Computed values

r2SCAN+rVV10 predicts that SbSe3Sn4 in I4/mmm has a unit cell volume (16 atoms) of 435.2 Å³ and a volume per atom of 27.20 Å³.
PET-OMAD-S (machine-learned potential) predicts that Si2TiV in Cmmm has a unit cell volume (8 atoms) of 107.1 Å³ and a volume per atom of 13.39 Å³.
GGA-PBEsol predicts that Si2Te2TiZr in P4mm has a unit cell volume of 117.4 Å³ and a number of formula units Z of 1.
PBE+D3(BJ) predicts that Re2S7SeW2 in P3m1 has a unit cell volume of 208.6 Å³, a number of formula units Z of 1 and a volume per atom of 17.39 Å³.
GGA-PBEsol gives AuCoFePd in Pmmm a unit cell volume (4 atoms) of 54.03 Å³.
EAM (force field) gives Al4NiPt3 in Im-3m a unit cell volume of 232.1 Å³, a number of atoms in the cell of 16 and a volume per atom of 14.51 Å³.
GGA-PBE gives GaIn2O6Sc in R3 a unit cell volume (hexagonal axes, Z = 3) of 360.3 Å³.
GGA-PBEsol predicts that La2O7Pd2 in Fd-3m has a unit cell volume (Z = 8) of 1139 Å³.
PBE+D3 predicts that cubic perovskite CaF3Rb has a unit cell volume of 89.75 Å³ and a number of atoms in the cell of 5.
r²SCAN predicts that AlZr4 in I4/mmm has a unit cell volume (10 atoms) of 218.1 Å³ and a volume per atom of 21.81 Å³.
GGA-PBEsol predicts that LuRu2Si2 in I4/mmm has a unit cell volume (Z = 2) of 159.1 Å³.
r²SCAN gives Cr5MoSi2 in P-4m2 a unit cell volume (Z = 1) of 94.87 Å³.
r²SCAN predicts that B6MgV2 in R-3m has a unit cell volume (hexagonal axes, Z = 3) of 219.5 Å³.
r2SCAN+SOC predicts that NbPd2 in Immm has a unit cell volume of 93.47 Å³ and a number of atoms in the cell of 6.
GGA-PBEsol predicts that F5NaTe in Cm has a unit cell volume of 224.6 Å³, a number of atoms in the cell of 14 and a volume per atom of 16.04 Å³.
HSE gives CoPt2Ni in P-1 a unit cell volume (Z = 1) of 54.83 Å³ and a volume per atom of 13.71 Å³.
HSE gives AgClO2Pb in Cmcm a unit cell volume (20 atoms) of 389.2 Å³.
r2SCAN+rVV10 predicts that Pd has a unit cell volume (4 atoms) of 59.04 Å³.
r2SCAN+SOC gives Sc3CP in Cmcm a unit cell volume of 332.8 Å³ and a number of atoms in the cell of 20.
GGA-PBEsol predicts that NbO8TaY2 in Immm has a unit cell volume of 314.6 Å³, a number of formula units Z of 2 and a volume per atom of 13.11 Å³.
r2SCAN+U gives Cl9CrCu2K3 in P-3m1 a unit cell volume of 344.2 Å³ and a number of atoms in the cell of 15.
HSE gives LiIn3P2Te2 in P-4m2 a unit cell volume (8 atoms) of 231.6 Å³.
HSE gives In2O5Si in Pnnm a unit cell volume (Z = 4) of 457.9 Å³.
r2SCAN+rVV10 gives PtS6SnTi in Cm a unit cell volume of 369.4 Å³, a number of atoms in the cell of 18 and a volume per atom of 20.52 Å³.
r²SCAN gives ErGe4Ni6 in P-6m2 a unit cell volume of 146.8 Å³ and a number of atoms in the cell of 11.
r²SCAN predicts that LiNbPdTi in P4/nmm has a unit cell volume of 128.7 Å³ and a number of atoms in the cell of 8.
SevenNet-l3i5 (machine-learned potential) predicts that GaSb has a unit cell volume (8 atoms) of 234.5 Å³.
r²SCAN predicts that NaCaP in F-43m has a unit cell volume (12 atoms) of 308.8 Å³.
r²SCAN gives Dy2S4Sr in Pnma a unit cell volume of 686.6 Å³, a number of atoms in the cell of 28 and a volume per atom of 24.52 Å³.
r²SCAN predicts that InNiY2 in P4/mmm has a unit cell volume of 91.65 Å³, a number of formula units Z of 1 and a volume per atom of 22.91 Å³.
HSE predicts that ordered Sc2Zr0.5Ti0.5In3 in I4/mmm has a unit cell volume of 522.5 Å³, a number of atoms in the cell of 24 and a volume per atom of 21.77 Å³.
MACE-MPA-0 (machine-learned potential) predicts that AlGaGe2Mn2 in P4mm has a unit cell volume of 89.11 Å³, a number of formula units Z of 1 and a volume per atom of 14.85 Å³.